Computed values

Within PET-OMat-S (machine-learned potential), YAu2In2 (I4/mmm) is found to have a unit cell volume of 232.4 Å³ and a number of atoms in the cell of 10.
Within r2SCAN+SOC, ScZr4TiSn4 (P4/m) is found to have a conventional cell volume of 224.7 Å³ and a number of atoms in the cell of 10.